When the 119Sn Mössbauer spectrum of YSn2Ge (No. 123) is calculated with r2SCAN, the δIS (Sn, rel. to CaSnO3 or SnO2) is 2.42 mm/s, the Sn quadrupole splitting is -1.19 mm/s, the principal EFG component Vzz at the Sn site is 14.3 ×10²¹ V/m² and the tin electric field gradient (EFG) asymmetry parameter is 0.04.
When the 119Sn Mössbauer spectrum of CaMg2Ag2Sn2 (No. 166) is calculated with r2SCAN, the δIS (Sn, rel. to CaSnO3 or SnO2) is 1.91 mm/s.
We ran r2SCAN+rVV10 on the 119Sn Mössbauer spectrum of Cs2SnI4Br2 (C2/m) and found that its δIS (Sn, rel. to CaSnO3 or SnO2) is 1.31 mm/s, its Sn quadrupole splitting is -0.09 mm/s, its principal EFG component Vzz at the Sn site is 1.12 ×10²¹ V/m² and its tin electric field gradient (EFG) asymmetry parameter is 0.07.
When the 119Sn Mössbauer spectrum of Y6SnSe3S2 (C2/m) is calculated with r2SCAN, the δIS (Sn, rel. to CaSnO3 or SnO2) is 1.91 mm/s, the Sn quadrupole splitting is 0.15 mm/s, the principal EFG component Vzz at the Sn site is -1.80 ×10²¹ V/m² and the tin electric field gradient (EFG) asymmetry parameter is 0.50.
When the 119Sn Mössbauer spectrum of Ru2TiSn (No. 123) is calculated with r2SCAN, the δIS (Sn, rel. to CaSnO3 or SnO2) is 1.16 mm/s, the Sn quadrupole splitting is -0.66 mm/s, the principal EFG component Vzz at the Sn site is 7.92 ×10²¹ V/m² and the tin electric field gradient (EFG) asymmetry parameter is 0.00.
We ran r2SCAN on the 119Sn Mössbauer spectrum of Sr2Ag4Zn3Sn (No. 115) and found that its δIS (Sn, rel. to CaSnO3 or SnO2) is 1.97 mm/s, its Sn quadrupole splitting is 0.94 mm/s, its principal EFG component Vzz at the Sn site is -11.4 ×10²¹ V/m² and its tin electric field gradient (EFG) asymmetry parameter is 0.00.
When the 119Sn Mössbauer spectrum of Pd8SnTe2 (Cm) is calculated with r2SCAN, the δIS (Sn, rel. to CaSnO3 or SnO2) is 1.61 mm/s, the Sn quadrupole splitting is -0.80 mm/s, the principal EFG component Vzz at the Sn site is 8.60 ×10²¹ V/m² and the tin electric field gradient (EFG) asymmetry parameter is 0.89.
We ran r2SCAN on the 119Sn Mössbauer spectrum of Ca4HgSn2 (No. 166) and found that its δIS (Sn, rel. to CaSnO3 or SnO2) is 1.85 mm/s, its Sn quadrupole splitting is -0.10 mm/s, its principal EFG component Vzz at the Sn site is 1.22 ×10²¹ V/m² and its tin electric field gradient (EFG) asymmetry parameter is 0.00.